Calculated properties

| formula | space group | functional | remark | result |
|---|---|---|---|---|
| Cr3O(PO4)3 | P2_1/m, no. 11 | r²SCAN+U | - | net moment 7.00 μB/formula unit |
| WPt2Ni | P4/mmm, no. 123 | r²SCAN-L | another spin order may be lower | total spin moment 1.71 μB/formula unit |
| LuCo3 | R-3m, no. 166 | r²SCAN+D4 | - | total spin moment per formula unit 4.22 μB |
| TiAg2Al | P4/mmm, no. 123 | PBEsol | another spin order may be lower | total moment μ_tot 0.87 μB per formula unit |
| YMnCoGe2 | I-4m2, no. 119 | PBEsol+SOC | other calculations of this phase find no net moment | total magnetic moment 2.40 μB/formula unit |
| CsCu3S4 | P6/mmm, no. 191 | r²SCAN+rVV10 | the magnetic order is undecided | magnetic moment 0.00 μB/formula unit |
| CrCu2Pd | Fm-3m, no. 225 | LDA | not the ground state | total spin moment per formula unit 3.66 μB |
| Ti15W17 | Fm-3m, no. 225 | r2SCAN | - | total magnetic moment 3.16 μB/formula unit |
| Ba2InNpS6 | P2_1/c, no. 14 | r2SCAN | - | net magnetic moment 2.0 μB per formula unit |
| SrZnO2 | I-42d, no. 122 | r2SCAN | - | magnetic moment per formula unit 0.00 μB |
| CsCl-type MnNi | - | r2SCAN | - | total moment μ_tot 4.78 μB per formula unit |
| Nb5Si2As | I4/mcm | r2SCAN | - | magnetic moment 0.00 μB per formula unit |
| LiRuF6 | P-31c | r2SCAN | - | total magnetic moment 0.00 μB/formula unit |
| CaFeScO4 | P4/nmm, no. 129 | r²SCAN+U | - | net magnetic moment 0.00 μB per formula unit |
| ThAuGa | P63mc | r2SCAN | - | magnetic moment 0.00 μB/formula unit |
| CrNbS4 | Cmmm | r2SCAN | another spin order may be lower | magnetic moment per formula unit 2.75 μB |
| Y2ZnCo3 | R-3m, no. 166 | PBEsol+SOC | another spin order may be lower | magnetic moment 1.43 μB/formula unit |
| NaLa3GeSe3 | I4_132, no. 214 | r2SCAN | - | magnetic moment 0.00 μB/formula unit |
| Mg14ZrMn | Amm2 | r2SCAN | - | total magnetic moment per formula unit 0.00 μB |
| TiZnSn6 | Aea2, no. 41 | r2SCAN | the magnetic order is undecided | total magnetic moment per formula unit 0.00 μB |
| PrAuPb | P63/mmc | PBE | other calculations of this phase find no net moment | magnetic moment 2.52 μB/formula unit |
| CdI2-type TiTe2 | - | optB86b-vdW | - | total magnetic moment per formula unit 0.00 μB |
| SrV2Bi2O7 | R32, no. 155 | PBE+U | - | total moment μ_tot 0.00 μB per formula unit |
| Y6In2N | Fm-3m, no. 225 | r2SCAN | the magnetic order is undecided | total magnetic moment 0.67 μB per formula unit |